{"compound": "La2Pd3InSn4", "space_group": "P-4m2, #115", "method": "r2SCAN", "In NQCC (absolute value) [MHz]": 122, "highest NQR transition frequency for In [MHz]": 20.3}